Calculated properties

Compound  Symmetry  System  Functional  Remark  Formation energy with Fermi level in mid gap [eV]
orthorhombic Rb2Pt(CN)4  Imma  phosphorus at the nitrogen position, Wyckoff position 8g (0.25, 0.53, 0.25), in equilibrium with the host's decomposition products  r2SCAN with HSE06 band edges  -  3.98
monoclinic ordered ZnSiSb0.5As1.5  C2  aluminum at the zinc position, under the most favorable growth conditions for the defect  r2SCAN with HSE06 band edges  -  0.70
Cu2GaAlSe4  I-42m  N on Se's site, in the growth that favours it most  r2SCAN with HSE06 band edges  further charges may be stable  2.22
monoclinic Tl2HfSe3  P21/m  fluorine at the selenium position, 2e site, x = 0.13, y = 0.25, z = 0.69, in the growth limit that most favours the defect  r2SCAN+rVV10 with HSE06 band edges  -  0.45
triclinic C21H14BrClN2  P-1  chlorine vacancy, chemical potentials set by the host's decomposition products  r2SCAN+rVV10 with HSE06 band edges  further charges may be stable  1.21
hexagonal BaGeSi3O9  P-6c2  nitrogen at the oxygen position, Wyckoff position 6k (0.41, 0.26, 0.25), at the defect's most favourable chemical potential limit  r2SCAN with HSE06 band edges  -  2.55
Ga2AlSb3  I-4m2  O on Sb's site, site 4f at 0 0.5 0.58, in the growth that favours it most  r2SCAN+rVV10 with HSE06 band edges  -  3.34
orthorhombic Cd2ZnSe3  Imm2  interstitial selenium, under the most favorable growth conditions for the defect  r2SCAN+rVV10 with HSE06 band edges  -  1.65